[r²SCAN+D3(BJ)] Mg2AsI (R3m): unit cell volume (hexagonal axes) = 372.8 Å³, number of formula units Z = 3
[PET-OMAD-S+D3(BJ) (machine-learned potential)] CdI2 (C2/m): unit cell volume (Z = 4) = 387.9 Å³
[DFT (LDA)] TaZnAg (P4/nmm): unit cell volume (Z = 2) = 93.31 Å³, volume per atom = 15.55 Å³
[r²SCAN+rVV10] MgFeSb6 (C2/m): unit cell volume = 886.1 Å³, number of formula units Z = 4